DFT results

r2SCAN+rVV10 gives TaZrTe4 [P2/m] a volume of the unit cell of 172.8 Å³, a number of formula units Z of 1 and a volume per atom of 28.79 Å³.
PBEsol predicts that In₂AlGaSb₄ [Pm] has a volume of the unit cell of 253.4 Å³ and a number of formula units Z of 1.
PBEsol predicts that LiBaBiI3Cl3 [P1] has a volume of the unit cell of 305.8 Å³, a number of atoms in the cell of 9 and a volume per atom of 33.98 Å³.
r2SCAN+rVV10 gives Rb₃InBi₂ [Ibam] a volume of the unit cell of 1074 Å³, a number of formula units Z of 4 and a volume per atom of 44.73 Å³.
r2SCAN+rVV10 predicts that RhPt [P4/mmm] has a volume of the unit cell (Z = 1) of 28.87 Å³.
rVV10 predicts that TaC (tantalum monocarbide) [P6₃/mmc] has a volume of the unit cell of 53.62 Å³, a number of formula units Z of 2 and a volume per atom of 13.41 Å³.
SevenNet-0 (machine-learned potential) gives V₃CN₂ [Ima2] a volume of the unit cell (24 atoms) of 226.9 Å³ and a volume per atom of 9.456 Å³.
PBEsol gives Nb₄C₃N [Fmm2] a volume of the unit cell (32 atoms) of 356.7 Å³.
HSEsol gives NaLiTe [P6̄2m] a volume of the unit cell (Z = 3) of 214.9 Å³.
r2SCAN gives HfZnSi [Pnma] a volume of the unit cell of 190.2 Å³, a number of atoms in the cell of 12 and a volume per atom of 15.85 Å³.
HSE06 predicts that CGe₂Si₂ [Imm2] has a volume of the unit cell (Z = 4) of 335.5 Å³.
optB88-vdW gives AlGaSb₂ [P4̄m2] a volume of the unit cell of 121.1 Å³ and a number of formula units Z of 1.
r2SCAN gives Mg₂RhH₅ [I4mm] a volume of the unit cell of 143.2 Å³ and a number of formula units Z of 2.
r2SCAN+rVV10 gives Cs₃SbO₃ [P2₁3] a volume of the unit cell (28 atoms) of 748.2 Å³.
MACE-MPA-0 (machine-learned potential) gives MoVN [P3m1] a volume of the unit cell (Z = 1) of 33.79 Å³.
r2SCAN gives Ni₂Ir [Immm] a volume of the unit cell of 72.00 Å³ and a number of formula units Z of 2.
PBEsol gives Hf2SiGeO8 [Fmm2] a volume of the unit cell (48 atoms) of 1181 Å³ and a volume per atom of 24.61 Å³.
r2SCAN+rVV10 gives RbAgPa₂Se₆ [P3̄1m] a volume of the unit cell of 337.8 Å³ and a number of atoms in the cell of 10.
r2SCAN predicts that Ca₂B₂O₅ (dicalcium diborate) [P1̄] has a volume of the unit cell (18 atoms) of 219.6 Å³ and a volume per atom of 12.20 Å³.
PBEsol predicts that K₅HF₄ [R3̄m] has a volume of the unit cell (hexagonal axes) of 576.2 Å³ and a number of formula units Z of 3.
PBEsol predicts that ScGaMgO₄ [R3m] has a volume of the unit cell (hexagonal axes, 21 atoms) of 236.1 Å³ and a volume per atom of 11.24 Å³.
PBE gives In₃Sn [Fm3̄m] a volume of the unit cell of 441.7 Å³ and a number of formula units Z of 4.
PBEsol predicts that Na4In4Po3Te [Cm] has a volume of the unit cell (Z = 2) of 785.5 Å³.
r2SCAN predicts that KNaAs2O6 [C2/c] has a volume of the unit cell (40 atoms) of 598.0 Å³.
PBE+D3(BJ) gives HfZrSe₂Te₂ [Pm] a volume of the unit cell (6 atoms) of 159.0 Å³.
PBEsol predicts that SnGeSSe [Pmc2₁] has a volume of the unit cell (8 atoms) of 181.6 Å³ and a volume per atom of 22.70 Å³.
r2SCAN+U+rVV10 gives K₄W₃Mo₃O₂₀ [P2₁] a volume of the unit cell of 871.2 Å³ and a number of formula units Z of 2.
PET-OMAD-S (machine-learned potential) gives SrRhZn [P4/nmm] a volume of the unit cell of 139.1 Å³, a number of atoms in the cell of 6 and a volume per atom of 23.19 Å³.
PBE0 gives Ag2ScGaSe4 [I-4] a volume of the unit cell of 424.0 Å³ and a number of atoms in the cell of 16.
r2SCAN+U predicts that La₃Cu₃MnO₇ [R3m] has a volume of the unit cell (hexagonal axes) of 728.3 Å³ and a number of formula units Z of 3.
SevenNet-0 (machine-learned potential) predicts that BaSi4O9 [P-6c2] has a volume of the unit cell of 355.5 Å³ and a number of atoms in the cell of 28.
EAM (force field) predicts that CuAl₇ [R3̄m] has a volume of the unit cell (hexagonal axes) of 385.5 Å³, a number of atoms in the cell of 24 and a volume per atom of 16.06 Å³.